DFT results

Task: estimate the r²SCAN result for FrTbO2 in P63/mmc.
Answer: volume 19.4 Å³/atom

Task: estimate the PBEsol result for BaRh$_{2}$Ga$_{3}$ in No. 191.
Answer: lowest optical phonon at the zone centre (negative if imaginary) 30.92 cm⁻¹

Task: estimate the HSE06 result for CsRbCoBr$_{4}$ in No. 11.
Answer: calculated least direct gap 4.24 eV

Q: What does r²SCAN give for Na2UTeO7 in Ama2?
A: The energy above hull is 0.0 meV/atom, the cohesive energy is 4.96 eV/atom, the density is 5.89 g/cm³ and the formation energy with spin-orbit coupling is -2.258 eV/atom.

Q: What does PET-MAD-S 1.6 (machine-learned potential) give for the (100) surface of Cs2ZnSnTe4 in I-42m (13.5 Å film)?
A: The surface energy is 0.20 J/m2.

Q: What does HSE06 give for Rb$_{3}$CuF$_{6}$ in No. 87?
A: The calculated band gap is 4.31 eV.

Task: estimate the rVV10 result for a sheet of Hf3S2SeTe3 in R3 (1 layer).
Answer: cleavage energy 0.38 J/m2

Task: estimate the HSE06+SOC result for an InAlN (In fraction 0.125)/InGaN (In fraction 0.0625) heterostructure, strained to GaN (10$\bar{1}$0) (remark: this method failed a lab check: barrier for holes).
Answer: hole barrier from the first layer into the second -0.492 eV

Task: estimate the r²SCAN result for Y5GaBi2 in Pbam.
Answer: Curie temperature 431 K, mean field temperature 555 K, Curie Weiss temperature 555 K and magnon bandwidth 142 meV

Q: What does r2SCAN+rVV10 give for PSe in No. 14?
A: The mean phonon frequency (P) is 296 cm-1 and the mean phonon frequency (Se) is 136 cm-1.

Q: What does r²SCAN give for MnCu4Au3 in Pmma?
A: The nearest neighbours (Cu–Au) is 2.63 Å and the nearest neighbours (Mn–Cu) is 2.67 Å.

Task: estimate the r²SCAN result for Ba$_{2}$Zn$_{3}$Ge$_{5}$ in No. 72.
Answer: field gradient Vzz (Ba) 3.00 ×10²¹ V/m², field gradient's asymmetry (Ba) 0.52, quadrupole coupling size (Ba) 17.1 MHz and highest NQR line (Ba) 8.95 MHz

Q: What does r²SCAN give for CaEu(CN$_{2}$)Cl$_{2}$ in No. 8?
A: The electron density of states mass is 2.3 m_e, the effective density of conduction states at 300 K is 8.7e+19 per cm³, the distance to the next conduction band of its spin is 0.45 eV, the distance to the conduction bottom of the other spin is 0.31 eV, the hole density of states mass is 22 m_e and the effective density of valence states at 300 K is 2.5e+21 per cm³.

Q: What does r²SCAN give for Mg2PuOsO8 in Cmmm?
A: The energy above hull is 30 meV/atom, the cohesive energy is 5.41 eV/atom and the density is 7.26 g/cm³.

Q: What does HSE06 give for RbNa$_{2}$BeF$_{6}$ in No. 15?
A: The sizes of the largest moments within atomic spheres (F) is 0.48 μB.

Task: estimate the r²SCAN result for EuCuSb in No. 194.
Answer: states at the Fermi level 0.26 per eV per atom

Task: estimate the r²SCAN result for the (111) Au$_{3}$Hg surface in No. 221.
Answer: work function 4.91 eV

Task: estimate the r²SCAN result for Y$_{4}$IrPd$_{2}$ in No. 166.
Answer: permittivity at 633 nm (ε1) -3.4 and permittivity at 633 nm (ε2) 12

Q: What does r2SCAN+U give for MnTiSnO$_{6}$ in No. 102?
A: The shear modulus is 113 GPa, the Young's modulus is 291 GPa, the Poisson ratio is 0.29, the density is 5.53 g/cm³, the hydrostatic bulk modulus is 224 GPa and the universal anisotropy index is 1.6.

Q: What does HSE06 give for BeCdGe2As4 in I-42m (remark: k-mesh untested)?
A: The lattice thermal conductivity along a at 300 K by the Boltzmann equation in HSE06 is 19.22 W/(m K), the lattice thermal conductivity along b at 300 K by the Boltzmann equation in HSE06 is 19.22 W/(m K), the lattice thermal conductivity along c at 300 K by the Boltzmann equation in HSE06 is 13.53 W/(m K), the mean lattice thermal conductivity with one isotope of each element at 300 K by the Boltzmann equation in HSE06 is 18.00 W/(m K) and the lattice thermal conductivity in its best direction at 300 K by the Boltzmann equation in HSE06 is 19.22 W/(m K).

Q: What does r²SCAN give for BaAg2TiF8 in P2/m (+0.75% biaxial strain in the (100) plane)?
A: The lowest optical phonon at the zone centre (negative if imaginary) is 41.77 cm⁻¹, the mean electronic relative permittivity is 2.734 and the long-wavelength refractive index (mean over directions) is 1.654.

Task: estimate the r2SCAN+D3(BJ) result for disilicon hexabromide in No. 148 (external pressure of 1 GPa).
Answer: lowest optical phonon at the zone centre (negative if imaginary) 35.23 cm⁻¹

Q: What does r2SCAN with HSE06 band edges give for Bi on InGaAs2(001) (remark: this method failed a lab check: a barrier's change between two contacts on one III–V crystal; this method failed a lab check: a barrier's change between two nitrides or other such compounds on Si or Ge)?
A: The electron barrier is -0.0528 eV and the hole barrier is 0.572 eV.

Task: estimate the r2SCAN shifted to the HSE06 gap+SOC result for Ba$_{3}$Bi$_{2}$Se$_{6}$ in No. 12.
Answer: refractive index at 589 nm (at 24° from c) 3.53, refractive index at 589 nm (at 27° from a) 3.70 and refractive index at 589 nm (along b) 4.11

Q: What does HSE06+SOC give for an In$_{0.0625}$Ga$_{0.9375}$P$_{0.6875}$Sb$_{0.3125}$/AlGaAs (Al fraction 0.0625) heterostructure, strained to Al$_{0.3125}$Ga$_{0.6875}$As (001)?
A: The electron barrier from the first layer into the second is -0.338 eV, the hole barrier from the first layer into the second is 0.229 eV, the calculated first layer's gap is 1.476 eV and the calculated second layer's gap is 1.368 eV.

Task: estimate the r2SCAN+rVV10 result for Mg$_{2}$In$_{5}$Sb$_{7}$ in No. 44.
Answer: volume 34.3 Å³/atom

Task: estimate the r2SCAN+rVV10 result for trigonal Ge$_{2}$As$_{2}$Te$_{5}$ (0001) deposited on trigonal SrMg$_{2}$Bi$_{2}$ (0001).
Answer: work of separation 0.52 J/m² and shortest distance across 2.94 Å

Q: What does HSE06 give for the (10$\bar{1}$) double perovskite Sr$_{2}$CaIrO$_{6}$ surface (O termination above O, from the bulk band edges)?
A: The surface ionization energy is 6.27 eV.

Task: estimate the r²SCAN result for the (100) surface of La5Ni6In11 in Cmmm (ending in LaIn5 over Ni).
Answer: work function 3.73 eV

Task: estimate the r²SCAN result for La$_{2}$NiPdC in No. 123.
Answer: interband ε2 (0.5 eV) 33, interband ε2 (0.75 eV) 21, interband ε2 (1 eV) 17, interband ε2 (1.25 eV) 17, interband ε2 (1.5 eV) 19 and interband ε2 (2 eV) 19

Task: estimate the r²SCAN result for ZrIrCuAl in No. 216.
Answer: shear modulus 36.5 GPa, Young's modulus 102 GPa, Poisson ratio 0.40, density 9.99 g/cm³, hydrostatic bulk modulus 178 GPa and universal anisotropy index 0.19

Q: What does r²SCAN give for AgTiF$_{6}$ in No. 2?
A: The gap slope with pressure is -16.1 meV/GPa, the calculated gap slope with log volume is 0.29 eV, the calculated least direct gap slope with log volume is 0.27 eV, the log moment slope with log volume is -0.04 and the hydrostatic bulk modulus is 18.0 GPa.